Calculated properties

Task: estimate the r2SCAN+rVV10 result for Y$_4$SbSe$_3$ [Cmmm, orthorhombic].
Answer: unscreened free-carrier plasma energy ħω_p 4.13 eV, lowest of the three principal unscreened plasma energies 3.92 eV, lowest plasmon excitation energy 15.64 eV, localized surface plasmon resonance quality factor −ε$_1$/ε$_2$ at 633 nm 0.08, solar energy absorption of an opaque layer 48 % and visible light transmittance of a 10 nm film 69 %

Task: estimate the PET-MAD-S 1.6 (machine-learned potential) result for Ga substituting for In (site 4 of 4) in In4Au3SnBi [P3m1] (1 in 16).
Answer: energy of substitution 0.3 eV

Task: estimate the r2SCAN+rVV10 result for In$_2$SbTe [P4/mmm, tetragonal].
Answer: band center ε_5p − E$_F$ of occupied Sb states -2.51 eV, n(Te 5s) per atom summed over filled states 1.7, band center ε_5s − E$_F$ of occupied Te states -11.51 eV, n(Te 5p) per atom summed over filled states 4.3 and band center ε_5p − E$_F$ of occupied Te states -3.18 eV

Task: estimate the r2SCAN+rVV10 result for melt-quenched amorphous GeTeSe (atomic ratio Ge:Te:Se = 26:39:35) (remark: a learned potential made the glass; this method failed its lab check; its conductivities tend to be low).
Answer: AF thermal conductivity at 600 K 0.130 W m-1 K-1

Task: estimate the AM05 result for geversite (platinum diantimonide).
Answer: computed bandgap energy 0.0 eV
Experiment gives it a band gap of 0.11 eV (pyrite, little temperature dependence up to room temperature).

Task: estimate the r2SCAN+rVV10 result for hexagonal TaSi$_2$(10$\bar{1}$0) deposited on tetragonal BiOCl(001) (remark: this method failed a lab check: work of separation).
Answer: work of separation per unit area 0.88 J m⁻²

Task: estimate the r²SCAN result for Yb2NCl3 [P-1].
Answer: V$_{zz}$(N) 5.71 ×10²¹ V/m², η$_Q$(N) 0.93, size of the N NMR quadrupolar coupling C$_Q$ 2.82 MHz and highest nuclear quadrupole resonance frequency of nitrogen 2.77 MHz

Q: What does GGA-PBEsol give for Mg$_2$KGaS$_4$ [I$\bar{4}$2m, tetragonal]?
A: The elastic constant C$_{33}$ is 30.66 GPa, the elastic constant C$_{44}$ is 20.59 GPa, the Poisson's ratio (Voigt–Reuss–Hill average) is 0.322, the aggregate compressional wave velocity V$_P$ is 4.923 km/s, the v$_t$ (polycrystal) is 2.522 km/s and the elastic Debye temperature θ$_D$ is 296.8 K.

Q: What does r2SCAN+rVV10 give for Rb$_3$Ag$_2$HgCl$_9$ [P$\bar{3}$m1, trigonal]?
A: The absorption cross section per unit volume of a small sphere in water from 400 to 700 nm is 5.6 μm²/μm³ and the absorption cross section per unit volume of a small sphere in water from 700 to 1350 nm is 36 μm²/μm³.

Task: estimate the PET-OMAD-S (machine-learned potential) result for ordered ZnGe$_{0.5}$Si$_{0.5}$N$_2$ [I$\bar{4}$, tetragonal].
Answer: elastic constant C$_{44}$ 146.3 GPa, Poisson's ratio (Voigt–Reuss–Hill average) 0.268, aggregate compressional wave velocity V$_P$ 7.681 km/s, v$_t$ (polycrystal) 4.326 km/s and elastic Debye temperature θ$_D$ 649.2 K

Q: What does r²SCAN give for NaScSi2O6 [C2/c]?
A: The m$_e$* along c is 2.9 mₑ, the effective mass of electrons normal to the (100) plane is 11 mₑ and the electron m* (∥ b) is 17 mₑ.

Task: estimate the r2SCAN+rVV10 result for Tl$_3$PmDy$_2$Se$_6$ [C2/m, monoclinic].
Answer: m$_e$* (DOS) 3.1 mₑ, N$_C$ (300 K) 1.4e+20 cm⁻³, energy offset of the second conduction band from the first 0.06 eV, hole effective mass m$_h$* 0.28 mₑ, hole DOS effective mass 0.30 mₑ and N$_v$ at 300 K 4.1e+18 cm⁻³

Q: What does r2SCAN, with independent particles give for Mn$_3$CoSi$_4$ [R3, rhombohedral]?
A: The k (film, λ = 365 nm) is 1.86 and the Re(ñ) of the film at 365 nm is 2.96.

Task: estimate the r2SCAN+rVV10 with HSE06 band edges result for a calcium vacancy defect in anti-Ruddlesden–Popper Ca$_4$Bi$_2$O (4c position, (x, y, z) = (0, 0.5, 0), growth chemical potentials minimizing the defect's E$_{form}$).
Answer: E$_{form}$ (E$_F$ at midgap) 0.31 eV

Task: estimate the r²SCAN result for ordered In$_{0.4}$Al$_{0.6}$P [C2, monoclinic] (remark: doubtful).
Answer: electron band mass 0.35 mₑ

Q: What does r2SCAN+U+rVV10 give for Cs$_3$Mn$_2$I$_8$ [R$\bar{3}$m, rhombohedral]?
A: The Mn spin moment magnitude (with SOC) is 4.39 μB and the spin contribution to the total magnetic moment with SOC is 9.03 μB per formula unit.